1. ScGeO2N (C2/m): HSE unit-cell volume 237.8 Å³, number of atoms in the cell 20
2. MnFe2Pt4Ni5 (Pmmm): SevenNet-l3i5 (machine-learned potential) unit-cell volume 155.6 Å³, number of formula units Z 1
3. GaGeTe (R-3m): r²SCANh unit-cell volume (hexagonal axes, 18 atoms) 513.4 Å³, volume per atom 28.52 Å³
4. HfZr2As2Te2 (R-3m): r²SCAN unit-cell volume (hexagonal axes) 523.5 Å³, number of formula units Z 3